DFT results

With PBE, we obtain for CuMnO₂ in C2/m (remark: doubtful: the smearing may have much effect on the result; other calculations of this phase find no net moment) a total magnetic moment per formula unit of 4.00 μB.